tetragonal CuLaSb [I4$_{1}$md] by MS-PBEl → unit cell volume (12 atoms) 293.7 Å³
tetragonal CoMg$_{30}$YO$_{32}$ [P4/mmm] by r²SCAN+U → unit-cell volume 609.9 Å³, number of atoms in the cell 64